Task: estimate the PET-OMat-S (machine-learned potential) result for Mn4SiC2As (P-6m2) (remark: not the ground state).
Answer: cell volume 88.40 Å³ and number of atoms in the cell 8

Q: What does r²SCAN+rVV10 give for Ba<sub>2</sub>InSbSe<sub>5</sub> (Cmc2<sub>1</sub>)?
A: The cell volume V (Z = 4) is 1077 Å³ and the volume per atom is 29.92 Å³.

Task: estimate the SevenNet-l3i5 (machine-learned potential) result for LaMnGa (P4/nmm).
Answer: unit cell volume (6 atoms) 136.6 Å³ and volume per atom 22.77 Å³

Task: estimate the r2SCAN result for Y<sub>6</sub>FeSb<sub>2</sub> (Pmm2).
Answer: cell volume V 496.1 Å³, number of atoms in the cell 18 and volume per atom 27.56 Å³